Computed values

- Y3BiO2S4 (Cm): r²SCAN+D3(BJ) (remark: doubtful: it includes the strain energy of another functional's geometry) alloy formation enthalpy from the Ibam parent compounds Bi2OS2 and Y2OS2 8.218 meV/atom